First-principles data

We ran r2SCAN on a (10-11)-oriented surface of rhombohedral potassium hexanitroruthenate(II) (#148) (terminated by O over KO) and found that its surface energy σ is 0.18 J/m^2.

We ran r2SCAN on the (102) surface of TlCu4Te3 (P4/mmm) and found that its surface energy σ is 0.16 J/m^2.

We ran HSE06 on a (11-20)-oriented hexagonal Ni₄LaCaGe₂ surface (#187) (slab thickness = 4.1 Å) (remark: doubtful: it includes the strain energy of another functional's geometry) and found that its surface energy σ is 1.31 J/m^2.

We ran r2SCAN+rVV10 on a (110)-oriented monoclinic strontium nickelate surface (#15) (treated as non-magnetic) and found that its surface energy σ is 1.12 J/m^2.

When a (213)-oriented tetragonal Mn₅B₃ surface (#140) is calculated with r2SCAN, the surface energy σ is 2.55 J/m^2.

We ran r2SCAN on a (101)-oriented tetragonal ZnNi₃Sc₄ surface (#123) (terminated by a half-occupied layer of Ni over 2 Sc) and found that its surface energy σ is 1.53 J/m^2.

We ran PBEsol on a (101)-oriented tetragonal Al₂Cu₂Ag surface (#127) (slab thickness = 10.3 Å) and found that its surface energy σ is 1.30 J/m^2.

We ran r2SCAN on a (103)-oriented tetragonal Al₄FeMn₃ surface (#123) and found that its surface energy σ is 1.71 J/m^2.

When a (11-21)-oriented hexagonal OsZrP surface (#189) is calculated with r2SCAN, the surface energy σ is 1.69 J/m^2.

We ran r2SCAN on a (001)-oriented tetragonal Mn₄Co₂CdLiS₈ surface (#111) and found that its surface energy σ is 0.86 J/m^2.

We ran r2SCAN on a (100)-oriented monoclinic double perovskite strontium yttrium niobate surface and found that its surface energy σ is 1.18 J/m^2.

We ran r2SCAN on a (011)-oriented orthorhombic Co₃CaO₆ surface (#63) and found that its surface energy σ is 1.41 J/m^2.

When a (010)-oriented double perovskite IrMgCa₂O₆ surface is calculated with r2SCAN, the surface energy σ is 1.33 J/m^2.

We ran r2SCAN on a (021)-oriented orthorhombic CoScSi₂ surface (#63) (terminated by Sc over Si) and found that its surface energy σ is 1.44 J/m^2.

We ran r2SCAN+rVV10 on a (101)-oriented tetragonal ZnCr₄V₅ surface (#123) (slab thickness = 11.4 Å) and found that its surface energy σ is 3.39 J/m^2.

We ran r2SCAN on a (001)-oriented orthorhombic NiHf surface (#62) (treated as non-magnetic) and found that its surface energy σ is 2.09 J/m^2.